Calculated properties

When MgRh2NiC [P4/mmm] (-2.4% biaxial strain in the (110) plane, other dimensions held) is calculated with DFT-PBEsol, the lowest zone-center optical phonon frequency (negative if imaginary) is 102.1 cm^-1.